Computed values

[r2SCAN] tetragonal Hf5Fe4Ir (P4/mmm, tetragonal): mean Bader charge (Hf) = 1.36 e, mean Bader charge (Fe) = -1.27 e, mean Bader charge (Ir) = -1.75 e
[r2SCAN] tetragonal Ca2AuZn4Ge3 (P-4m2, tetragonal): energy of formation = -0.4 eV/atom
[HSE12s] orthorhombic CrB (Cmcm, orthorhombic), strained +4.5% in shear between [001] and [010]: calculated band gap = 0.0 eV; vs measured: unstrained CrB (orthorhombic, Bf type, Cmcm): band gap = 0 eV (metallic, no gap)
[r2SCAN] orthorhombic Sc3CO2 (Immm, orthorhombic): contrast of the reflectance between polarisations at 555 nm = 7 points